Simulation summary

## tetragonal PdAuBi in I4mm
DFT (r2SCAN) results
field gradient Vzz (Pd): -1.47 ×10²¹ V/m²
field gradient's asymmetry (Pd): 0.00
quadrupole coupling size (Pd): 23.5 MHz
highest NQR line (Pd): 7.06 MHz
field gradient Vzz (Bi): -18.1 ×10²¹ V/m²
field gradient's asymmetry (Bi): 0.00

## monoclinic Ba₃Sr₃P₃ICl₂ in Cm, -2.4% isotropic strain within the (001) plane
DFT (r2SCAN) results
lowest optical phonon at the zone centre (negative if imaginary): 60.45 cm⁻¹

## Si→P substitution at the TiC(111)∥4H-SiC(0001) interface, 3.05×10¹⁴/cm²
hybrid DFT (HSE06) results
remark: the cell has a built-in field; a lone dopant may differ; an idealized interface; the same calculation in r2SCAN failed its lab check on Si and Ge
electron barrier: 0.88 eV
hole barrier: 2.26 eV

## rhombohedral La₃Zn₂Al₇ in R-3m
DFT (r2SCAN) results
permittivity at 633 nm (ε1): -6.3
permittivity at 633 nm (ε2): 34